{"compound": "TiRhCoZn", "space_group": "F-43m", "method": "PET-OMat-S (machine-learned potential)", "formation energy from the elements [eV atom⁻¹]": -0.54}